Calculated properties

1. zinc-blende BN, Be–vacancy defect pair (BeB–VN): r2SCAN meta-GGA transition level ε(+1/+2) measured from the VBM 0.37 eV, transition level ε(0/+1) measured from the VBM 0.65 eV, transition level ε(-1/0) measured from the VBM 4.51 eV
2. arsenopyrite-type RhSb2, C substitutional on Sb (CSb), site 4e at 0.16 0.14 0.83: HSE06 hybrid DFT transition level ε(0/+1) measured from the VBM 0.12 eV, transition level ε(0/+1) measured down from the CBM 0.00 eV
3. Li2TaNbO6 in R3, Mn substitutional on Li (MnLi), site 3a at 0 0 0: r2SCAN with HSE06 band edges (remark: further charges may be stable) transition level ε(+3/+4) measured from the VBM 0.61 eV, transition level ε(+3/+4) measured down from the CBM 4.49 eV, transition level ε(+2/+3) measured from the VBM 2.70 eV, transition level ε(+2/+3) measured down from the CBM 2.40 eV, transition level ε(+1/+2) measured from the VBM 2.90 eV, transition level ε(+1/+2) measured down from the CBM 2.20 eV
4. Mg2SnS4 in Pnma, Cr on Sn's site: r2SCAN with HSE06 band edges transition level ε(-2/-1) measured from the VBM 3.13 eV, transition level ε(-2/-1) measured down from the CBM 0.11 eV, transition level ε(-4/-2) measured from the VBM 3.14 eV, transition level ε(-4/-2) measured down from the CBM 0.11 eV
5. Rb2PtCl6 in Fm-3m, Pt vacancy: HSE06 hybrid DFT transition level ε(-2/-1) measured from the VBM 2.77 eV, transition level ε(-2/-1) measured down from the CBM 0.39 eV
6. GaAl4P5 in Imm2, Al self-interstitial (Al_i): r2SCAN with HSE06 band edges (remark: further charges may be stable) transition level ε(0/+1) measured from the VBM 2.23 eV, transition level ε(0/+1) measured down from the CBM 0.05 eV
7. HfZrO4 in Pc, N–vacancy defect pair (NO–VO), an ordered alloy: HSE06 hybrid DFT (remark: a level of N_O–v_O may be missing) transition level ε(-2/-1) measured from the VBM 5.31 eV, transition level ε(-2/-1) measured down from the CBM 0.27 eV, transition level ε(-3/-2) measured from the VBM 5.32 eV, transition level ε(-3/-2) measured down from the CBM 0.26 eV
8. ZnSeO3 in Pnma, Cl substitutional on O (ClO), site 8d at 0.19 0.08 0.37: HSE06 hybrid DFT transition level ε(0/+1) measured from the VBM 3.11 eV, transition level ε(0/+1) measured down from the CBM 2.07 eV, transition level ε(-1/0) measured from the VBM 3.86 eV, transition level ε(-1/0) measured down from the CBM 1.32 eV
9. Na8Ga2O7 in P21/c, Na-on-Ga antisite (NaGa), site 4e at 0.19 0.72 0.15: r2SCAN with HSE06 band edges (remark: further charges may be stable) transition level ε(-1/0) measured from the VBM 1.40 eV, transition level ε(-1/0) measured down from the CBM 2.58 eV, transition level ε(-2/-1) measured from the VBM 2.35 eV, transition level ε(-2/-1) measured down from the CBM 1.63 eV
10. AlN, Ti–Zr defect pair (TiAl–ZrAl): r2SCAN meta-GGA transition level ε(+1/+2) measured from the VBM 2.42 eV, transition level ε(0/+1) measured from the VBM 3.41 eV, transition level ε(-1/0) measured from the VBM 4.14 eV, transition level ε(-2/-1) measured from the VBM 4.94 eV
11. α-Al2O3 in R-3c, C on O's site next to C on O's site: PBE0 (remark: C_O–C_O(+8) may not be converged; C_O–C_O(+6) may not be converged; the host may rearrange around C_O–C_O(+8); a level of C_O–C_O may be missing) transition level ε(+6/+8) measured from the VBM 0.69 eV
12. MgO2 in Pa-3, F substitutional on O (FO): HSE06 hybrid DFT (remark: further charges may be stable) transition level ε(-1/0) measured from the VBM 2.64 eV, transition level ε(-1/0) measured down from the CBM 3.71 eV